Simulation summary

Crystal, Space group, Theory, Result
KTl3Cl4, Pm-3m, "HSE06, on r²SCAN+rVV10's cells", HSE06 band gap volume deformation potential 4.47 eV; HSE06 gap pressure coefficient ∂Eg/∂p -187.5 meV per GPa
KCuZnTe2, I-4m2, HSE06 under pressure (with r²SCAN's cells and pressures), HSE06 band gap volume deformation potential -2.92 eV; HSE06 minimum direct gap deformation potential dE_g^dir/d ln V -3.39 eV
K2NaAlP2, Ibam, HSE06 under pressure (with r²SCAN+rVV10's cells and pressures), HSE06 band gap volume deformation potential -6.02 eV; HSE06 minimum direct gap deformation potential dE_g^dir/d ln V -5.89 eV